DFT results

formula & space group & theory & remark & result \\
\hline
PbO$_2$ (lead dioxide) & I4/m & r2SCAN & - & cell volume V 426.3 Å³; number of formula units Z 8; volume per atom 17.76 Å³ \\
AlFe$_3$N$_4$ & P$\bar{4}$m2 & r2SCAN & - & cell volume V 87.04 Å³; number of atoms in the cell 8 \\
HgCdSeTe & Pmm2 & vdW-DF2 & - & cell volume V (4 atoms) 145.7 Å³; volume per atom 36.43 Å³ \\
Fe$_4$MoV$_5$ & P4/mmm & PBEsol & - & cell volume V 119.8 Å³; number of formula units Z 1 \\
Ga$_2$K$_2$As$_2$O$_7$ & R$\bar{3}$m & r2SCAN & - & cell volume V (hexagonal axes, Z = 3) 686.0 Å³; volume per atom 17.59 Å³ \\
AlGa$_2$Y$_4$ & R$\bar{3}$m & HSE06 & - & cell volume V (hexagonal axes) 536.6 Å³; number of atoms in the cell 21 \\
CoNaS$_2$ & P$\bar{3}$m1 & r2SCAN & - & cell volume V 64.56 Å³; number of formula units Z 1; volume per atom 16.14 Å³ \\
LaPd2Ge3 & P6/mmm & PBEsol & - & cell volume V 111.1 Å³; number of atoms in the cell 6 \\
ZrC$_2$N$_4$ & Pbcn & r²SCAN+rVV10 & - & cell volume V 415.8 Å³; number of formula units Z 4 \\
Bi$_2$CeTl$_3$S$_6$ & C2/m & r²SCAN+rVV10 & - & cell volume V 653.0 Å³; number of atoms in the cell 24 \\
SbCl$_3$F$_6$ & Cmce & r²SCAN+rVV10 & - & cell volume V 1388 Å³; number of atoms in the cell 80; volume per atom 17.35 Å³ \\
Ga$_3$CuSr & I4mm & LDA & - & cell volume V 184.2 Å³; number of atoms in the cell 10 \\
Pt$_2$Y & P6$_3$/mmc & r2SCAN & - & cell volume V (12 atoms) 224.8 Å³ \\
C40 CrSi2 & P6222 & r2SCAN & - & cell volume V 104.2 Å³; number of atoms in the cell 9 \\
Zr$_2$SrBaO$_6$ & P4/mmm & PET-OMat-S+D3(BJ) (machine-learned potential) & - & cell volume V 146.1 Å³; number of atoms in the cell 10 \\
NiMnC$_2$O$_6$ & R$\bar{3}$ & PET-OMat-S (machine-learned potential) & - & cell volume V (hexagonal axes) 301.0 Å³; number of atoms in the cell 30 \\
LaNiO3 & R-3c & r2SCAN & - & cell volume V (hexagonal axes) 337.8 Å³; number of formula units Z 6; volume per atom 11.26 Å³ \\
In$_2$Bi$_2$Se$_5$ & P$\bar{3}$m1 & r²SCAN+rVV10 & - & cell volume V (Z = 1) 244.3 Å³ \\
Sn$_4$GaIn$_5$ & P4/mmm & r2SCAN & - & cell volume V 261.6 Å³; number of formula units Z 1; volume per atom 26.16 Å³ \\
Rh$_5$Mg$_4$Ge & P4/mmm & PBEsol & - & cell volume V 143.8 Å³; number of atoms in the cell 10 \\
Bi$_2$Lu$_2$Cs$_2$S & I4/mmm & r2SCAN & - & cell volume V (14 atoms) 532.1 Å³; volume per atom 38.01 Å³ \\
InPtLi$_2$ & F$\bar{4}$3m & PBEsol & - & cell volume V (Z = 4) 249.3 Å³ \\
Ga$_4$AgCuVZr & Pmm2 & HSE06 & doubtful: the cells may be in different spin or electronic states, so their differences needn't come from the stated change & cell volume V 128.1 Å³; number of atoms in the cell 8 \\
V$_3$ZrP$_2$ & I4mm & HSE06 & - & cell volume V 167.5 Å³; number of formula units Z 2; volume per atom 13.96 Å³ \\